When AuCuGa2O4 in P-6m2 is calculated with GGA-PBEsol, the shear modulus (Hill average) is 60.49 GPa, the Young's modulus (Hill average) is 162.4 GPa, the elastic constant C11 is 250.3 GPa, the elastic constant C12 is 95.51 GPa and the elastic constant C13 is 111.3 GPa.
When orthorhombic S2Te3Zn5 in Imm2 is calculated with Stillinger-Weber (force field), the shear modulus (Hill average) is 31.54 GPa, the Young's modulus (Hill average) is 83.84 GPa, the highest zone-centre vibration of the computed cell is 430.6 cm⁻¹, the Poisson's ratio (Hill average) is 0.329, the longitudinal speed of sound in a polycrystal is 4.895 km/s and the transverse speed of sound in a polycrystal is 2.470 km/s.
When orthorhombic Cd4Hg4Se7Te in Pmm2 is calculated with PET-OMat-S (machine-learned potential), the shear modulus (Hill average) is 14.11 GPa, the Young's modulus (Hill average) is 37.97 GPa, the Poisson's ratio (Hill average) is 0.345, the longitudinal speed of sound in a polycrystal is 3.044 km/s, the transverse speed of sound in a polycrystal is 1.480 km/s and the elastic Debye temperature is 157.4 K.
When rhombohedral O9Sr3W2 in R-3m is calculated with PET-MAD-S 1.6+D3(BJ) (machine-learned potential), the shear modulus (Hill average) is 68.98 GPa, the Young's modulus (Hill average) is 175.5 GPa, the elastic constant C11 is 248.5 GPa, the elastic constant C12 is 83.33 GPa, the elastic constant C13 is 71.69 GPa and the elastic constant C33 is 211.2 GPa.